Calculated properties

formula & space group & case & method & reflectance at 589 nm [%] & refractive index at 589 nm & imaginary part of the refractive index at 589 nm & refractive index at 193 nm & imaginary part of the refractive index at 193 nm \\
\hline
NaAu5Zn & I-4m2 & on the lattice of SrAu5Zn & r2SCAN meta-GGA & 70.60 & 1.837 & 4.116 & 1.018 & 1.359 \\